## VO2 (space group Cm)
r²SCAN+U results
ρ_calc: 4.75 g/cc
energy relative to the most stable decomposition products: 56 meV per atom
measured: VO2 (P21/c): density 4.65 g/cm³ (specific gravity)